Calculated properties

orthorhombic Al5Ta3 (Cmmm) by DFT (r2SCAN) => density of states at the Fermi level 0.40 per eV per atom
monoclinic Pd8MnGe2 (Cm) by DFT (r2SCAN) => density of states at the Fermi level 0.41 per eV per atom
tetragonal SnIn3Au4 (I4/mmm) by DFT (r2SCAN) => density of states at the Fermi level 0.37 per eV per atom
tetragonal C16H4AgCl4N8 (I41/a) by r2SCAN+rVV10 => density of states at the Fermi level 0.14 per eV per atom
tetragonal Ru2YSiP (I4mm) by DFT (r2SCAN) => density of states at the Fermi level 0.31 per eV per atom
monoclinic Pt3CoTe8 (C2/m) by r2SCAN+rVV10 => density of states at the Fermi level 0.19 per eV per atom
orthorhombic IrSc2Si (Amm2) by DFT (r2SCAN) => density of states at the Fermi level 0.60 per eV per atom
monoclinic Al3Zn3Ag2 (C2/m) by DFT (r2SCAN) => density of states at the Fermi level 0.26 per eV per atom
Zr2MoRh (Fm-3m) by DFT (r2SCAN) => density of states at the Fermi level 0.74 per eV per atom
tetragonal Ni9V2As (P4/mmm) by DFT (r2SCAN) => density of states at the Fermi level 0.80 per eV per atom
tetragonal Zr5Mg (P4/mmm) by DFT (r2SCAN) => density of states at the Fermi level 1.18 per eV per atom
trigonal SnIn6Ca2 (P-3m1) by DFT (r2SCAN) => density of states at the Fermi level 0.39 per eV per atom
monoclinic La6Sb5S (C2/m) by r2SCAN+rVV10 => density of states at the Fermi level 0.23 per eV per atom
TiTa3Mn4 (P4/mmm) by DFT (r2SCAN) => density of states at the Fermi level 0.54 per eV per atom
cubic AgPdBa2 (Fm-3m) by DFT (r2SCAN) => density of states at the Fermi level 0.50 per eV per atom
CoPt3Ge4 (Pm) by DFT (r2SCAN) => density of states at the Fermi level 0.23 per eV per atom
hexagonal Ga2CuPdTi2 (P-6m2) by DFT (r2SCAN) => density of states at the Fermi level 0.41 per eV per atom
orthorhombic Pt4RhW (Pmmm) by DFT (r2SCAN) => density of states at the Fermi level 0.69 per eV per atom
monoclinic Ir3RhCo4 (C2/m) by DFT (r2SCAN) => density of states at the Fermi level 1.06 per eV per atom
tetragonal Cu2AgSbS4 (I-42m) by DFT (r2SCAN) => density of states at the Fermi level 0.003 per eV per atom
tetragonal AgNiSc2 (P4/mmm) by DFT (r2SCAN) => density of states at the Fermi level 0.74 per eV per atom
monoclinic FeSrGe2 (P21/m) by DFT (r2SCAN) => density of states at the Fermi level 0.38 per eV per atom
orthorhombic Au5PtCa6 (Cmmm) by DFT (r2SCAN) => density of states at the Fermi level 0.63 per eV per atom
tetragonal ZnIr3Ru2 (P4/mmm) by DFT (r2SCAN) => density of states at the Fermi level 0.64 per eV per atom
orthorhombic Y5Sb4Se (Immm) by r2SCAN+rVV10 => density of states at the Fermi level 0.22 per eV per atom
monoclinic SnAuF (C2) by DFT (r2SCAN) => density of states at the Fermi level 0.20 per eV per atom
tetragonal Cu4Mg (I4/m) by DFT (r2SCAN) => density of states at the Fermi level 0.29 per eV per atom
Sc6CuIn5 (Cmmm) by DFT (r2SCAN) => density of states at the Fermi level 0.53 per eV per atom
orthorhombic BiBa4Br3 (Cmmm) by r2SCAN+rVV10 => density of states at the Fermi level 0.49 per eV per atom
tetragonal In3CoTi4 (P4/mmm) by DFT (r2SCAN) => density of states at the Fermi level 0.75 per eV per atom
orthorhombic PtZr6C4 (Cmcm) by DFT (r2SCAN) => density of states at the Fermi level 0.29 per eV per atom
Sr2In5Al3 (P-4m2) by DFT (r2SCAN) => density of states at the Fermi level 0.21 per eV per atom